Simulation summary

The (0001) surface of ScRhAs (space group P-62m) (ending in Sc3As over Rh3As2 and, on the other side, ending in Rh3As2 over Sc3As) was studied in DFT (r2SCAN), where its mean E_surf equals 1.82 J m-2 and its average of the principal surface stresses (mean of both faces, tension positive) equals 1.7 N/m.

Within DFT (r2SCAN), the TiRu7O16(0 0 1) surface (space group Immm) (outermost layer TiRuO4, subsurface Ru2O4 and, on the other side, outermost layer Ru2O4, subsurface Ru2O4 and Ru2O4) is found to have a mean E_surf of 1.93 J m-2 and an average of the principal surface stresses (mean of both faces, tension positive) of -0.5 N/m.

Within DFT (r2SCAN), the Sc5As2Se(1 0 0) surface (space group Pnma) (outermost layer a half-occupied layer of Sc, subsurface Se and, on the other side, outermost layer a half-occupied layer of Sc, subsurface 2 As) is found to have a mean E_surf of 1.23 J m-2 and an average of the principal surface stresses (mean of both faces, tension positive) of 1.6 N/m.

the BaIrGe3(0 0 1) surface (space group I4mm) (outermost layer a half-occupied layer of Ba, subsurface Ge and, on the other side, outermost layer a half-occupied layer of Ba, subsurface Ir) was studied in DFT (r2SCAN), where its mean E_surf equals 1.10 J m-2 and its average of the principal surface stresses (mean of both faces, tension positive) equals 0.9 N/m.

the Magnéli phase V5O9(0 1 0) surface (outermost layer O, subsurface 2 O and, on the other side, outermost layer V, subsurface O) was studied in DFT (r2SCAN), where its mean E_surf equals 1.27 J m-2 and its average of the principal surface stresses (mean of both faces, tension positive) equals 0.1 N/m.

the Y2Rh3Pt(0001) surface (space group R-3m) (outermost layer Pt, subsurface Y and, on the other side, outermost layer Y, subsurface 3 Rh) was studied in DFT (r2SCAN), where its mean E_surf equals 1.92 J m-2 and its average of the principal surface stresses (mean of both faces, tension positive) equals 3.0 N/m.

Within DFT (r2SCAN), the LaY4In5(0 0 1) surface (space group P4/mmm) (outermost layer In, subsurface Y, In, Y, In and Y and, on the other side, outermost layer La, subsurface In) is found to have a mean E_surf of 1.10 J m-2 and an average of the principal surface stresses (mean of both faces, tension positive) of 1.1 N/m.

The (10-11) surface of TaNbInC (space group P-6m2) (ending in Nb over C and, on the other side, ending in In over Ta and C) was studied in DFT (r2SCAN), where its mean E_surf equals 1.99 J m-2 and its average of the principal surface stresses (mean of both faces, tension positive) equals 2.1 N/m.

the AsTeS2(1 1 0) surface (space group P1) (outermost layer a half-occupied layer of S, subsurface S and S and, on the other side, outermost layer a half-occupied layer of S, subsurface Te) was studied in r2SCAN+rVV10, where its mean E_surf equals 0.27 J m-2 and its average of the principal surface stresses (mean of both faces, tension positive) equals 0.1 N/m.

Within r2SCAN+rVV10, the ordered ZnTe0.75Se0.25(1 0 0) surface (space group P-43m) (outermost layer a half-occupied layer of Zn, subsurface TeSe and, on the other side, outermost layer a half-occupied layer of Zn, subsurface 2 Te) is found to have a mean E_surf of 0.58 J m-2 and an average of the principal surface stresses (mean of both faces, tension positive) of -0.1 N/m.

The (11-20) surface of ScOsGe (space group P-62m) (ending in 2 Os over 3 Ge and, on the other side, ending in Os over 2 Sc) was studied in DFT (r2SCAN), where its mean E_surf equals 2.33 J m-2 and its average of the principal surface stresses (mean of both faces, tension positive) equals 0.7 N/m.

the Ti4CrSi3(1 1 0) surface (space group I4/mcm) (outermost layer 2 Ti, subsurface Si and, on the other side, outermost layer Cr2Si2, subsurface 2 Ti) was studied in DFT (r2SCAN), where its mean E_surf equals 2.31 J m-2 and its average of the principal surface stresses (mean of both faces, tension positive) equals 1.0 N/m.

Within DFT (r2SCAN), the (100) surface of MgCu4Sn (space group F-43m) (ending in Mg over 2 Cu and, on the other side, ending in 2 Cu over Sn) is found to have a mean E_surf of 1.44 J m-2 and an average of the principal surface stresses (mean of both faces, tension positive) of 1.0 N/m.

the Au2InSn(0 1 0) surface (space group Pmmn) (outermost layer InSn, subsurface 2 Au and, on the other side, outermost layer 2 Au, subsurface InSn) was studied in DFT (r2SCAN), where its mean E_surf equals 1.02 J m-2 and its average of the principal surface stresses (mean of both faces, tension positive) equals 0.4 N/m.

Within DFT (r2SCAN), the LuCu2O4(1 1 -1) surface (space group C2/c) (outermost layer O, subsurface LuO and, on the other side, outermost layer O, subsurface O and 3 Cu) is found to have a mean E_surf of 1.60 J m-2 and an average of the principal surface stresses (mean of both faces, tension positive) of 1.1 N/m.

Within DFT (r2SCAN), the IrCuZn2(1 0 0) surface (space group P4/mmm) (outermost layer IrZn, subsurface CuZn and, on the other side, outermost layer CuZn, subsurface IrZn) is found to have a mean E_surf of 1.89 J m-2 and an average of the principal surface stresses (mean of both faces, tension positive) of 2.4 N/m.

Within DFT (r2SCAN), the HfRhGa(11-20) surface (space group P-62m) (outermost layer a half-occupied layer of Ga, subsurface 2 Ga and, on the other side, outermost layer a half-occupied layer of Ga, subsurface 2 Hf) is found to have a mean E_surf of 2.11 J m-2 and an average of the principal surface stresses (mean of both faces, tension positive) of 1.4 N/m.

Within DFT (r2SCAN), the YFe2Si2(0 0 1) surface (space group I4/mmm) (outermost layer Y, subsurface Si and, on the other side, outermost layer Si, subsurface 2 Fe) is found to have a mean E_surf of 1.99 J m-2 and an average of the principal surface stresses (mean of both faces, tension positive) of 0.6 N/m.

Within DFT (r2SCAN), the 21R-carborundum(10-11) surface (outermost layer C, subsurface Si, C, Si and C and, on the other side, outermost layer Si, subsurface C, Si, C and Si) is found to have a mean E_surf of 3.76 J m-2 and an average of the principal surface stresses (mean of both faces, tension positive) of -0.9 N/m. As measured, SiC (hexagonal, P63mc) has a mean surface energy of 3 J/m².

the La2NiPd3Ga2(10-10) surface (space group P3m1) (outermost layer 2 Ga, subsurface LaNiPd and, on the other side, outermost layer LaPd2, subsurface LaNiPd) was studied in DFT (r2SCAN), where its mean E_surf equals 1.29 J m-2 and its average of the principal surface stresses (mean of both faces, tension positive) equals 1.3 N/m.

Within DFT (r2SCAN), the Ir5Sn7(1 1 0) surface (space group I4mm) (outermost layer IrSn3, subsurface 2 Ir and, on the other side, outermost layer 2 Ir, subsurface Sn) is found to have a mean E_surf of 1.48 J m-2 and an average of the principal surface stresses (mean of both faces, tension positive) of 0.2 N/m.